Computed values

compound  symmetry  system  theory  result
C₁₆H₂₄F₄CuN₂  C2  -  N12  largest atomic spin magnetic moment 0.634 Bohr magnetons
Pt₂CuK₂O₆  C2/m  -  r2SCAN+U  NN Cu–O separation 1.99 Å; NN Pt–O separation 2.03 Å; NN K–O separation 2.66 Å
TaTiN  P3m1  -  r2SCAN meta-GGA  average interband dielectric loss factor ε″ over the 800–2500 nm band 37
HgRb₂O₂  I4/mmm  at a temperature of 300 K  r2SCAN meta-GGA  frequency at 50% cumulative lattice thermal conductivity for 100 nm grains 43 cm⁻¹; frequency at 90% cumulative lattice thermal conductivity for 100 nm grains 103 cm⁻¹